Crystal, Space group, Case, Functional, Remark, Result
In3AlN4, Cm, -, HSE06+SOC, -, "intrinsic conductivity normalised by the scattering time τ along the axis of highest σ at 900 K 0.0011 ×10¹⁸ per Ω m s; σ2/τ (undoped, 900 K) 0.0010 ×10¹⁸ per Ω m s; lowest principal conductivity over scattering time at 900 K without doping 0.00098 ×10¹⁸ per Ω m s"
Ru2RhAl3(10-10), P-3m1, film thickness 18.2 Å, GGA-PBEsol, -, E_vac − EF 4.5 eV
ScNi5, F-43m, "(111) biaxial strain, ε = -0.8%", r²SCAN, -, wavenumber of the lowest-lying optical phonon at the Brillouin zone centre (negative if imaginary) 105.2 cm^-1
LaVNiP2, I-4m2, -, GGA-PBEsol, -, isotropic aggregate VS 2.884 km s⁻¹; elastic-constant Debye temperature TD 375.8 K
MnPt5As, P4/mmm, -, r²SCAN, "metallic, and in good metals electrons carry most of the heat", Pugh's ratio B/G 2.85; speed of longitudinal sound waves 4.31 km s⁻¹; vt 2.11 km s⁻¹; mean acoustic wave velocity 2.37 km s⁻¹; Debye temperature (ΘD) 281 K; κ_min 0.75 W m-1 K-1
Au2Si, Cmcm, -, GGA-PBEsol, -, formation enthalpy 0.0 eV/atom
FeB-type hafnium monosilicide, -, -, r²SCAN, -, αa (300 K) 8.3 ppm/K; thermal expansion coefficient along the b axis at 300 K 7.7 ppm/K; axial thermal expansivity αc at 300 K 6.3 ppm/K
InAl2F9, P321, -, r²SCAN, -, In RMS displacement per axis at 298 K 0.074 angstrom; Al RMS displacement per axis at 298 K 0.072 angstrom; F RMS displacement per axis at 298 K 0.107 angstrom
LaGaOS2, Pca21, -, r²SCAN, -, powder d_eff 4.04 pm/V; d_max for E(2ω) ∥ E(ω) 7.67 pm/V; Miller's rule coefficient Δ 0.047 pm/V
MgIrGe2, Cmcm, -, r²SCAN, -, CIELAB lightness L* 74; CIELAB red-green coordinate a* 2; CIE b* -2; CIELAB chroma C* 3
NaTbS2, R-3m, holes, r2SCAN+SOC, -, maximum power factor per unit relaxation time (PF/τ) for Seebeck magnitudes ≥ 100 μV/K at 300 K 14 ×10¹⁰ W/(m K² s)
Y2Pt2Ga3, C2/m, -, r²SCAN, -, shortest Pt–Ga bond length 2.59 angstrom; shortest Y–Pt bond length 2.97 angstrom
SnGe12Pb3, Pm, -, PET-OMat-S (machine-learned potential), -, bulk modulus 47 GPa
B-divanadium pentoxide, -, "temperature: 900, carriers: electrons, doping: 19", strained cells' stresses (r2SCAN+rVV10), -, longitudinal elastic constant cl (input to AMSET) 237 GPa
Rb3TcO3, Cmcm, -, r2SCAN shifted to the HSE06 gap, -, direct absorption onset at α = 1 μm⁻¹ 3.10 eV; calculated onset energy in excess of the band gap Eg 0.03 eV; direct absorption onset at α = 10 μm⁻¹ 3.99 eV; absorption coefficient at 589 nm from direct transitions 0.00 per μm; maximum theoretical PV efficiency for a 0.5-micrometer-thick absorber (direct absorption only) 2.6 %
K2MgV2O7, P42/mnm, -, r²SCAN, -, energy offset between the first and second valence bands 0.00 eV
P-6m2 WN(10-10) on Fm-3m MgO(100), -, -, r2SCAN+rVV10, this method failed a lab check: work of separation, ideal work of separation (W_sep) 1.87 J/m^2
non-crystalline hafnium silicon oxynitride (Hf0.87Si0.13O1.195N0.537), -, -, r2SCAN+rVV10, a learned potential made the glass, density 9.17 g/cm³
Y4HfC3N2, Cm, -, HSE, -, DOS within ~0.4 eV of EF 0.388 states/eV per atom
C15H12FN3O2, P-1, -, r2SCAN+rVV10 shifted to the HSE06 gap, -, direct absorption onset at α = 1 μm⁻¹ 3.68 eV; calculated onset energy in excess of the band gap Eg 0.06 eV; direct absorption onset at α = 10 μm⁻¹ 3.77 eV; absorption coefficient at 589 nm from direct transitions 0.00 per μm; maximum theoretical PV efficiency for a 0.5-micrometer-thick absorber (direct absorption only) 0.6 %
K2PtAs2Se6, P-3, -, r2SCAN+rVV10, -, ab-plane effective electron mass 0.77 m₀; conduction-band effective mass along c 4.4 m₀
LiTl(100) grown on Rb2Se3(010), -, -, r2SCAN+rVV10, -, shortest interfacial contact distance 2.41 angstrom; interfacial dipole shift 0.35 eV
Gd3S2F4, I4/mmm, +1.5% axial strain in the [001] direction, GGA-PBEsol, -, atomic volume 16 A^3/atom
AcScO3, Imma, -, r²SCAN, -, avg. Bader charge (Sc) 2.07 e; avg. Bader charge (Ac) 2.25 e; avg. Bader charge (O) -1.44 e